Calculated properties

- Cs5H3F2 (space group C2/m): DFT-r2SCAN unit cell volume (Z = 2) 596.1 Å³
- HfZn2In (space group P4/mmm): DFT-r2SCAN volume of the conventional unit cell (4 atoms) 70.88 Å³